| compound | space group | system | method | surface electron affinity [eV] |
|---|---|---|---|---|
| Cs<sub>2</sub>CoO<sub>3</sub> | Cmce, no. 64 | (001) surface plane, terminated by CsO over CsO and Co, from the bulk band edges | HSE06 hybrid DFT | 1.9 |